DFT results

Crystal  Space group  Theory  Remark  Undoped electrical conductivity over relaxation time at 600 K [×10¹⁸ per Ω m s]  Undoped electrical conductivity over relaxation time at 900 K [×10¹⁸ per Ω m s]
ordered W0.5Mo0.5Se0.5S1.5  P3m1  r2SCAN with spin–orbit coupling  The undoped crystal's own electrons and holes change the coefficient by 10 μV/K or more up to 10¹⁹ per cm³ at 900 K, and the second set's often at heavier doping and lower temperature too. Those values hang on the gap, and on giving electrons and holes the same relaxation time. r2SCAN usually makes a gap too narrow. HSE06 gives these bands a gap of 1.08 eV  0.0027  0.054